First-principles data

Calculations on TmCsSiS4 (No. 19) with r2SCAN+rVV10 yield a nearest neighbours (Si–S) of 2.10 Å, a nearest neighbours (Tm–S) of 2.72 Å and a nearest neighbours (Cs–S) of 3.40 Å. With r2SCAN+rVV10, we obtain for NiCoMnTe3 (P21/m) a nearest neighbours (Ni–Te) of 2.50 Å, a nearest neighbours (Co–Te) of 2.53 Å and a nearest neighbours (Ni–Mn) of 2.68 Å. With r2SCAN, we obtain for Ni3Ca2P4 (No. 115) a nearest neighbours (Ni–P) of 2.24 Å, a nearest neighbours (P–P) of 2.27 Å and a nearest neighbours (Ca–Ni) of 2.91 Å. With r2SCAN+rVV10, we obtain for Ce3K3GeSe8 (No. 166) a nearest neighbours (Ge–Se) of 2.85 Å, a nearest neighbours (Ce–Se) of 2.87 Å and a nearest neighbours (K–Se) of 3.26 Å. With r2SCAN, we obtain for Ba2Pd3PtAs4 (P-4m2) a nearest neighbours (Pd–As) of 2.57 Å, a nearest neighbours (Pt–As) of 2.60 Å and a nearest neighbours (Ba–As) of 3.40 Å. With r2SCAN, we obtain for Sc3GaAl3 (Imm2) a nearest neighbours (Ga–Al) of 2.51 Å, a nearest neighbours (Al–Al) of 2.59 Å, a nearest neighbours (Sc–Al) of 2.92 Å and a nearest neighbours (Sc–Ga) of 2.93 Å. With r2SCAN+rVV10, we obtain for In2ZnTeSe3 (No. 1) a nearest neighbours (Zn–Se) of 2.47 Å, a nearest neighbours (In–Se) of 2.60 Å and a nearest neighbours (Zn–Te) of 2.64 Å. Calculations on Cu6RhLi (No. 187) with r2SCAN yield a nearest neighbours (Cu–Cu) of 2.52 Å, a nearest neighbours (Li–Cu) of 2.57 Å and a nearest neighbours (Rh–Cu) of 2.57 Å. Calculations on Nb2Ag2BaO7 (No. 44) with r2SCAN yield a nearest neighbours (Nb–O) of 1.89 Å, a nearest neighbours (Ag–O) of 2.23 Å and a nearest neighbours (Ba–O) of 2.77 Å. With r2SCAN, we obtain for Ir3Mn (No. 65) a nearest neighbours (Ir–Ir) of 2.70 Å and a nearest neighbours (Mn–Ir) of 2.70 Å. With r2SCAN, we obtain for Ga2Ni4Mg3 (No. 12) a nearest neighbours (Ni–Ga) of 2.34 Å and a nearest neighbours (Mg–Ni) of 2.61 Å. Calculations on PaCoPN (P4/nmm) with r2SCAN yield a nearest neighbours (Co–P) of 2.21 Å and a nearest neighbours (Pa–N) of 2.27 Å. Calculations on GaZnMn4C2 (No. 187) with r2SCAN yield a nearest neighbours (Mn–C) of 1.97 Å, a nearest neighbours (Mn–Ga) of 2.65 Å and a nearest neighbours (Mn–Zn) of 2.69 Å. With r2SCAN+U, we obtain for SrCaCuP2O8 (No. 2) a nearest neighbours (P–O) of 1.51 Å, a nearest neighbours (Cu–O) of 1.93 Å, a nearest neighbours (Ca–O) of 2.27 Å and a nearest neighbours (Sr–O) of 2.50 Å. With r2SCAN, we obtain for Zr3Cu2Na2S8 (No. 12) a nearest neighbours (Cu–S) of 2.27 Å, a nearest neighbours (Zr–S) of 2.56 Å and a nearest neighbours (Na–S) of 2.95 Å. Calculations on Y8Ge5Bi (I-4) with r2SCAN yield a nearest neighbours (Y–Ge) of 2.87 Å and a nearest neighbours (Y–Bi) of 3.08 Å. With r2SCAN+rVV10, we obtain for Rb3InSb2 (Ibam) a nearest neighbours (In–Sb) of 2.92 Å and a nearest neighbours (Rb–Sb) of 3.62 Å. With r2SCAN, we obtain for MgBiS2Cl (No. 12) a nearest neighbours (Mg–S) of 2.53 Å, a nearest neighbours (Mg–Cl) of 2.57 Å and a nearest neighbours (Bi–S) of 2.60 Å. Calculations on Y2Ni2Sb (P4/mbm) with r2SCAN yield a nearest neighbours (Ni–Ni) of 2.39 Å, a nearest neighbours (Ni–Sb) of 2.82 Å and a nearest neighbours (Y–Ni) of 2.84 Å. Calculations on CoMgF5 (No. 14) with r2SCAN+U yield a nearest neighbours (Co–F) of 1.83 Å and a nearest neighbours (Mg–F) of 1.94 Å. Calculations on CaPd2Zn9 (I41/amd) with r2SCAN yield a nearest neighbours (Zn–Zn) of 2.55 Å, a nearest neighbours (Pd–Zn) of 2.59 Å and a nearest neighbours (Ca–Zn) of 3.29 Å. Calculations on Cu3S2 (P-421m) with r2SCAN yield a nearest neighbours (Cu–S) of 2.27 Å. Calculations on MgSr2S3 (No. 164) with r2SCAN yield a nearest neighbours (Mg–S) of 2.73 Å and a nearest neighbours (Sr–S) of 2.97 Å. With r2SCAN, we obtain for In2Au3Li3 (No. 160) a nearest neighbours (Au–In) of 2.76 Å, a nearest neighbours (Li–Au) of 2.76 Å and a nearest neighbours (Li–Li) of 2.84 Å. Calculations on InVF6 (P-31c) with r2SCAN+U yield a nearest neighbours (V–F) of 1.94 Å and a nearest neighbours (In–F) of 2.08 Å. Calculations on Sc3MgO (Pm-3m) with r2SCAN yield a nearest neighbours (Sc–O) of 2.24 Å and a nearest neighbours (Sc–Mg) of 3.17 Å. With r2SCAN, we obtain for Chevrel-phase Mo6LuSe8 a nearest neighbours (Mo–Se) of 2.52 Å and a nearest neighbours (Lu–Se) of 2.75 Å. With r2SCAN+rVV10, we obtain for C6H18SSi2 (No. 15) a nearest neighbours (C–H) of 1.09 Å, a nearest neighbours (Si–C) of 1.86 Å and a nearest neighbours (Si–S) of 2.16 Å. With r2SCAN, we obtain for Zn2NiBa3 (No. 62) a nearest neighbours (Ni–Zn) of 2.47 Å, a nearest neighbours (Ba–Zn) of 3.23 Å and a nearest neighbours (Ba–Ni) of 3.28 Å. Calculations on Mg2NaCsAs2 (No. 99) with r2SCAN+rVV10 yield a nearest neighbours (Mg–As) of 2.65 Å, a nearest neighbours (Na–Mg) of 3.24 Å and a nearest neighbours (Cs–As) of 3.66 Å. Calculations on Sn4Fe6ScGe2 (No. 191) with r2SCAN yield a nearest neighbours (Fe–Ge) of 2.51 Å, a nearest neighbours (Fe–Sn) of 2.76 Å and a nearest neighbours (Sc–Sn) of 2.86 Å. Calculations on CaAg2Au4Sn (R-3m) with r2SCAN yield a nearest neighbours (Au–Sn) of 2.80 Å, a nearest neighbours (Ag–Au) of 2.87 Å and a nearest neighbours (Ca–Au) of 2.99 Å.